Crystal & Space group & Method & Result \\
\hline
barium copper sulfide Ba$_2$Cu$_3$S$_5$ & Cmmm & DFT-PBEsol & unit cell volume 460.5 Å³; number of formula units Z 2 \\
In2Ge3N4 & C2/m & DFT-r2SCAN & unit cell volume 1122 Å³; number of atoms in the cell 72 \\
NaAgGa2Te4 & I-4 & SCAN & unit cell volume (16 atoms) 512.5 Å³ \\
tin zinc oxide SnZn$_3$O$_4$ & C2/m & DFT (LDA) & unit cell volume 182.0 Å³; number of formula units Z 2 \\
Mo2CuRh & I4/mmm & DFT-HSE06 & unit cell volume 111.4 Å³; number of atoms in the cell 8 \\
CSi$_7$ & P-4m2 & DFT-PBEsol & unit cell volume 138.1 Å³; number of formula units Z 1 \\
silver chromium gallium fluoride Ag$_2$CrGaF$_8$ & Cmmm & PET-OMat-S (machine-learned potential) & unit cell volume 361.7 Å³; number of atoms in the cell 24 \\
CdLi$_2$SiTe$_4$ & I-42m & DFT-HSE06 & unit cell volume (Z = 2) 487.3 Å³ \\